First-principles data

crystal; space group; case; functional; depth of the conduction band minimum below the vacuum level in semilocal DFT [eV]; surface semilocal ionization energy [eV]
Cd2GeO4; Pnma; (100) surface; r²SCAN+rVV10; 4.32; 6.21